r2SCAN with HSE06 band edges predicts that interstitial O in beta-Li3TaO4 (C2/c) (in the growth that favours it most) has a ΔEf(q = +1) with the Fermi energy at the VBM of 1.37 eV, a ΔEf(q = 0) with the Fermi energy at the VBM of 2.64 eV, a ΔEf(q = -1) with the Fermi energy at the VBM of 6.65 eV and a ΔEf(q = -2) with the Fermi energy at the VBM of 10.38 eV. r2SCAN with HSE06 band edges gives Mg_Cu in delafossite CuLaO₂ (in the growth environment that most promotes this defect) a ΔEf(q = +1) with the Fermi energy at the VBM of 0.82 eV, a ΔEf(q = 0) with the Fermi energy at the VBM of 3.48 eV, a ΔEf(q = -1) with the Fermi energy at the VBM of 6.36 eV and a ΔEf(q = -2) with the Fermi energy at the VBM of 10.04 eV. r2SCAN with HSE06 band edges predicts that v_Ti in Ti₂PtBa₄O₁₀ (Cmce, no. 64) (in the growth environment that most promotes this defect) has a ΔEf(q = -4) with the Fermi energy at the VBM of 9.20 eV. r2SCAN with HSE06 band edges predicts that Tm on Ca's site in CaGeO3 perovskite (Pnma) (in the growth that favours it most) has a ΔEf(q = +1) with the Fermi energy at the VBM of -2.65 eV and a ΔEf(q = 0) with the Fermi energy at the VBM of 1.21 eV. r2SCAN with HSE06 band edges gives F_O in Al₃GaO₆ (P-1, no. 2) (Wyckoff 2i, x = 0.12, y = 0.83, z = 0.67, growth conditions giving the defect its lowest formation energy) (remark: further charges may be stable) a ΔEf(q = +1) with the Fermi energy at the VBM of -2.56 eV and a ΔEf(q = -1) with the Fermi energy at the VBM of 7.93 eV. r2SCAN with HSE06 band edges gives v_N in MgCN₂ (R-3m, no. 166) (in the growth environment that most promotes this defect) (remark: further charges may be stable) a ΔEf(q = +1) with the Fermi energy at the VBM of -0.98 eV and a ΔEf(q = 0) with the Fermi energy at the VBM of 2.98 eV. r2SCAN with HSE06 band edges gives v_O in CaO₂ (C2/c, no. 15) (atomic chemical potentials pinned by the products of host decomposition) a ΔEf(q = 0) with the Fermi energy at the VBM of 0.76 eV, a ΔEf(q = -1) with the Fermi energy at the VBM of 3.01 eV and a ΔEf(q = -2) with the Fermi energy at the VBM of 5.51 eV. r2SCAN+rVV10 with HSE06 band edges gives Sr_Ag in InCd₂AgS₄ (I-42m, no. 121) (in the growth environment that most promotes this defect) a ΔEf(q = +1) with the Fermi energy at the VBM of 0.17 eV and a ΔEf(q = 0) with the Fermi energy at the VBM of 1.90 eV.